Simulation summary

When Ti$_2$TaAlIr$_4$Co$_8$ [Fmm2] is calculated with GGA-PBEsol, the volume of the conventional unit cell is 779.3 Å³ and the number of formula units Z is 4.
When strontium hafnium zirconium oxide (Sr$_3$HfZrO$_7$) [I4mm] is calculated with CHGNet 0.3.0 (machine-learned potential), the volume of the conventional unit cell is 365.4 Å³ and the number of atoms in the cell is 24.
When Cu4AgAl5 [P4/mmm] is calculated with r2SCAN+rVV10, the volume of the conventional unit cell is 136.2 Å³ and the number of atoms in the cell is 10.
When intermetallic Mg$_3$ZnGa$_2$ [Ibam] is calculated with r²SCAN, the volume of the conventional unit cell is 458.6 Å³ and the number of formula units Z is 4.